First-principles data

When CaN₃Ti₂ (Immm) is calculated with PET-MAD-S 1.6 (machine-learned potential), the unit cell volume is 141.5 Å³, the number of atoms in the cell is 12 and the volume per atom is 11.79 Å³.
When GeMgN₄Sr₃ (Pnna) is calculated with DFT-r2SCAN, the volume of the conventional unit cell (36 atoms) is 589.7 Å³.
We ran revPBE on PbCaO2 (Pmma) and found that its cell volume (Z = 2) is 136.0 Å³.
When La2Cl3Br3 (Pm) is calculated with DFT-PBE, the unit cell volume is 239.5 Å³ and the number of atoms in the cell is 8.
We ran DFT-r2SCAN on BaCuNiP₂ (I4̄m2) and found that its volume of the unit cell is 188.0 Å³, its number of formula units Z is 2 and its volume per atom is 18.80 Å³.
We ran DFT-PBE on Mg₃N₄SiSr (I4₁/a) and found that its unit cell volume (144 atoms) is 1840 Å³.
We ran DFT-PBEsol on C₄HfNZr₇ (R3m) and found that its volume of the conventional unit cell (hexagonal axes, Z = 3) is 597.2 Å³.
When Li₂S₃Si (Cmc2₁) is calculated with DFT (LDA), the volume of the unit cell (Z = 4) is 447.3 Å³ and the volume per atom is 18.64 Å³.
When Co2AlGe2 (P-3m1) is calculated with DFT-HSE06, the cell volume V is 65.04 Å³ and the number of formula units Z is 1.
We ran BEEF-vdW on Pd₃Sn (Fm3̄m) and found that its cell volume is 270.5 Å³, its number of atoms in the cell is 16 and its volume per atom is 16.90 Å³.
When Sr2Ce2O5 (Cmcm) is calculated with DFT-r2SCAN, the volume of the conventional unit cell is 611.3 Å³ and the number of atoms in the cell is 36.
We ran PBEsol+D3 on silver hexafluorosilicate (Fm3̄m) and found that its volume of the conventional unit cell is 432.0 Å³ and its number of atoms in the cell is 36.
When Ni₂P₂Ti (I4/mmm) is calculated with DFT-r2SCAN, the conventional cell volume (Z = 2) is 121.4 Å³.
We ran DFT-HSE06 on Cu₂PdPt₅ (I4/mmm) and found that its unit cell volume is 228.9 Å³ and its number of atoms in the cell is 16.
When AgAuS (Pbcm) is calculated with DFT-PBEsol, the unit cell volume is 280.3 Å³, the number of formula units Z is 4 and the volume per atom is 23.36 Å³.
When thallium(I) orthovanadate (Ama2) is calculated with DFT-r2SCAN, the volume of the unit cell is 617.0 Å³, the number of formula units Z is 4 and the volume per atom is 19.28 Å³.
We ran DFT-PBEsol on C₄FeLuMn₃Sc (C2) and found that its unit-cell volume (20 atoms) is 211.8 Å³.
When Co₃NiSi₄ (R3) is calculated with MACE-MPA-0 (machine-learned potential), the cell volume V (hexagonal axes) is 259.6 Å³ and the number of formula units Z is 3.
We ran DFT-r2SCAN on GaIr₂Ni (P4/mmm) and found that its unit cell volume is 52.48 Å³ and its number of formula units Z is 1.
We ran DFT-r2SCAN on AlGa₃Sb₄ (Amm2) and found that its conventional cell volume is 463.9 Å³ and its number of formula units Z is 2.
We ran DFT-r2SCAN on As₃V₂ (C2/m) and found that its conventional cell volume (20 atoms) is 358.4 Å³.
We ran DFT-PBE on MoO₁₂Re₃ (P4/mmm) and found that its volume of the unit cell is 218.9 Å³ and its number of atoms in the cell is 16.
We ran DFT (LDA) on rock-salt lithium chloride and found that its unit cell volume is 122.3 Å³ and its number of formula units Z is 4.
When BaPbPdSi₂ (I4mm) is calculated with optB88-vdW, the cell volume (10 atoms) is 245.5 Å³.
When Cr₅Li₄O₁₆Sn₃ (Cm) is calculated with PBE+U, the unit cell volume is 617.7 Å³ and the number of atoms in the cell is 56.
We ran MS1 on GaAl5P5As (P3m1) and found that its cell volume is 252.7 Å³ and its number of atoms in the cell is 12.
When AgMg₂Pt (Cmmm) is calculated with DFT-r2SCAN, the unit cell volume (Z = 2) is 132.3 Å³ and the volume per atom is 16.54 Å³.
We ran DFT-PBEsol on AlHf₂ (I4/mcm) and found that its volume of the conventional unit cell is 237.3 Å³, its number of atoms in the cell is 12 and its volume per atom is 19.77 Å³.
We ran DFT-PBE on Cl₆CoNaRb₂ (Fm3̄m) and found that its unit cell volume is 1042 Å³ and its number of formula units Z is 4.
We ran DFT-r2SCAN on Ac₂H₄O (R3̄m) and found that its cell volume V (hexagonal axes) is 293.0 Å³ and its number of atoms in the cell is 21.
We ran r2SCAN+rVV10 on ZnCoS2 (I-42d) and found that its unit cell volume (Z = 4) is 297.6 Å³.
We ran SevenNet-0+D3(BJ) (machine-learned potential) on beta-oxygen (R3̄m) (remark: doubtful: it relaxed to a cell whose proportions differ from the given one's by over 8%) and found that its cell volume V (hexagonal axes, 6 atoms) is 116.5 Å³.